| formula | symmetry | method | result |
|---|---|---|---|
| Zn4B6O12Te | I-43m | DFT-r2SCAN | highest linear electro-optical (Pockels) coefficient 0.28 pm/V; maximum electro-optic figure of merit n³r 1.87 pm/V; highest n³r normalized by the relative permittivity in the field direction 0.23 pm/V; refraction index 1.872 |
| Ba2ZnSe2F2 | P-4m2 | DFT-r2SCAN | highest linear electro-optical (Pockels) coefficient 1.75 pm/V; maximum electro-optic figure of merit n³r 18.9 pm/V; highest n³r normalized by the relative permittivity in the field direction 1.64 pm/V |
| Mg2AlSbO6 | R3 | DFT-r2SCAN | highest linear electro-optical (Pockels) coefficient 1.26 pm/V; maximum electro-optic figure of merit n³r 7.84 pm/V; highest n³r normalized by the relative permittivity in the field direction 0.67 pm/V |
| ZrTa(PO4)3 | R3c | DFT-r2SCAN | highest linear electro-optical (Pockels) coefficient 1.14 pm/V; maximum electro-optic figure of merit n³r 5.62 pm/V; highest n³r normalized by the relative permittivity in the field direction 0.62 pm/V |